First-principles data

Formula	Space group	Theory	Remark	Total magnetic moment [μB/formula unit]
MnGaAl	P4/nmm	r2SCAN	-	0.00
TiVO₄	Pmn2₁, #31	revTPSS	-	1.00
Mg₂Ni₆B	Fm3̄m, #225	r2SCAN	-	0.57
RuPd₂Al₃	P3̄m1, #164	r2SCAN	-	0.00
Ni₄Ge₈Si	I4₁/a, #88	PBE	-	0.00
Fr₃AlCl₆	P4₂/m, #84	r2SCAN+rVV10	-	0.00
WS₄	Ama2, #40	r2SCAN+rVV10	-	0.00
CoCuInAl	P4mm, #99	LDA	-	0.33
Nb₂CS₂	R3̄m, #166	vdW-DF3-opt2	-	0.00
RbTiCdAs₂	Pbcm, #57	r2SCAN	the magnetic order is undecided	0.99
Zr₆Au₂O	Fm3̄m, #225	r2SCAN	the magnetic order is undecided	1.9
SrHg₂In₂	I4/mmm, #139	r2SCAN+rVV10	-	0.00
AgMg2GaS4	I-42m	r2SCAN	-	0.00
Sc₁₂V₈C₁₉	R3̄m, #166	r2SCAN	-	0.00
LaBiTiAlO₆	R3, #146	PBEsol	another spin order may be lower	0.51
CsNiIrCl₆	P312, #149	PBEsol+SOC	another spin order may be lower	1.99
CeGdAl₂O₆	Imm2, #44	r2SCAN+U	-	6.0
Y₂Se₃ (diyttrium triselenide)	Cmcm, #63	r2SCAN+D4	-	0.00
BaMn₂Si₂	I4/mmm, #139	HSE12	doubtful: it relaxed to a cell whose proportions differ from the given one's by over 8%	0.00
SrMn₂Co₂Al₂Ge₂	I4mm, #107	r2SCAN	-	0.00
cubic rubidium trifluoromanganate	-	PBEsol	in its own antiferromagnetic order	0.00
MnCo₂Ir₂ZnGa₂	P4mm, #99	HSE06	another spin order may be lower	6.66
CdAu₂SiTe₄	I4̄2m, #121	HSE06+D3	-	0.00
tetragonal barium titanium oxide	P4mm, #99	r2SCAN	-	0.00